Calculated properties

We ran r²SCAN+U shifted to the HSE06 gap on Ca5Cr3O13 in P1 and found that its refractive index extrapolated to infinite wavelength is 2.16, its electronic dielectric constant is 4.67, its refractive index at 589 nm is 2.00, its long-wavelength birefringence is 0.156, its optical anisotropy Δn (589 nm) is 0.117 and its direct optical absorption onset E_onset at 1 μm⁻¹ is 1.26 eV.
When LaRh₃/ZnO(0001̄) is calculated with r²SCAN, the interfacial energy is -1.73 J m-2.
When Ga₄PdRu₃ in Pmmm is calculated with r²SCAN, the optical absorption per unit volume of a small spherical particle in water between 400 and 700 nm is 15 μm²/μm³ and the optical absorption per unit volume of a small spherical particle in water between 700 and 1350 nm is 8.3 μm²/μm³.
We ran r²SCAN+rVV10 shifted to the HSE06 gap on AgAl₂BrTe₃ in Cm and found that its refractive index at 589 nm for light polarized at 10° to a is 2.60, its RI at 589 nm (20° from the c axis) is 2.65 and its n (E ∥ b, λ = 589 nm) is 2.71.
When BaCuSi2O6 in I4/mmm is calculated with r²SCAN, the number of electrons in occupied 2p states per O atom is 5.2 and the occupied O 2p band centre relative to the VBM is -3.61 eV.
When Ru2OBr8 in C2/m is calculated with r²SCAN+rVV10, the ΔE_hull is 34 meV per atom, the cohesive energy (E_coh) is 2.93 eV per atom and the D_calc is 4.79 g/cc.
When ordered SnSe₁.₅S₀.₅ in Fmm2 is calculated with DFT-LDA (remark: doubtful: it includes the strain energy of another functional's geometry), the ΔH_f is -0.24 eV per atom.
When HgO₆Pt₃ in Cmmm is calculated with HSEsol, the calculated bandgap energy is 1.09 eV.
We ran r²SCAN on CaO₈P₂Zr in C2/m and found that its ΔE_hull is 42 meV per atom, its cohesive energy (E_coh) is 6.13 eV per atom and its D_calc is 3.38 g/cc.
We ran r²SCAN+rVV10 on CrCu₂Se₄ in I4̄2m (ε_[001] = -1%, uniaxial) and found that its V/N is 21.7 Å^3/atom.
We ran LAK on BeMg2ZnSeTe3 in Amm2 and found that its calculated bandgap energy is 2.08 eV.
We ran PET-OMAD-S (machine-learned potential) on Ga₂Mg in Fd3̄m and found that its lowest ω_opt(Γ) (< 0 if imaginary) is 48.27 cm^-1.
When As₂HfV₂Zr in I4mm is calculated with r²SCAN, the total DOS at the Fermi energy calculated with SOC is 0.50 per eV per atom.
We ran r²SCAN on scolecite (CaAl₂Si₃O₁₀·3H₂O) and found that its nearest-neighbour bond length d(H–O) is 0.96 Å, its nearest-neighbour bond length d(Si–O) is 1.60 Å, its nearest-neighbour bond length d(Al–O) is 1.74 Å and its nearest-neighbour bond length d(Ca–O) is 2.32 Å.
When MgSe₃Zr in P2₁/m (T = 600 K) is calculated with r²SCAN+rVV10, the median free path of the heat carriers is 11 nm, the median heat-carrier speed is 2.1 km/s and the κ-weighted median phonon relaxation time is 4.7 ps.
We ran r²SCAN on Au₄Sc₃Si₄ in Immm and found that its N(E_F) is 0.22 per eV per atom.
When KCu3O2 in P2 is calculated with r²SCAN+rVV10, the calculated bandgap energy is 1.25 eV.
When K6NiSi2O8 in P-1 is calculated with r²SCAN+U, the nearest-neighbour bond length d(Si–O) is 1.62 Å, the nearest-neighbour bond length d(Ni–O) is 1.90 Å and the nearest-neighbour bond length d(K–O) is 2.60 Å.
We ran r²SCAN on a random alloy of MnIr₀.₂₅Rh₀.₇₅ in Pm3̄m and found that its V/N is 13.9 Å^3/atom.
We ran r²SCAN on Au₂Ta₂V in I4/mmm and found that its number of electrons in occupied 5d states per Ta atom is 4.0, its occupied Ta 5d band centre relative to E_F is -2.38 eV, its number of electrons in occupied 3d states per V atom is 4.0, its occupied V 3d band centre relative to E_F is -1.37 eV, its number of electrons in occupied 5d states per Au atom is 9.5 and its occupied Au 5d band centre relative to E_F is -5.41 eV.
When CdGa₄ in C2/m is calculated with GGA-PBEsol, the lowest ω_opt(Γ) (< 0 if imaginary) is 35.66 cm^-1.
We ran HSE on Au₂Se₄SiZn in I4̄ and found that its ΔH_f is -0.34 eV per atom.
When As₂MoTi in Pmc2₁ is calculated with r²SCAN+DMFT at 600 K with a fixed double counting, paramagnetic, the paramagnetic DMFT band gap is 0.0 eV, the DMFT mass enhancement is 1.14, the DMFT local moment μ_loc (instantaneous) is 1.732 μB and the DMFT persistent local moment is 0.13 μB.
We ran Meep, on r²SCAN on NiP₅W₄ in P6₃/mmc and found that its WGP extinction ratio at 365 nm is 34.1 dB and its transmission of the wire grid at 365 nm is 64 %.